DFT results

CsY₄Se₅ (space group #187) / r²SCAN+rVV10 / mean atomic volume 26.7 Å3/atom
CeAlSi2 (space group P-3m1) / r2SCAN / mean atomic volume 20.9 Å3/atom
Sr₂InSbO₆ (space group #123) / PBEsol / mean atomic volume 13.7 Å3/atom
LiMnRuCl₆ (space group #5) / r²SCAN+U+rVV10 / mean atomic volume 21.4 Å3/atom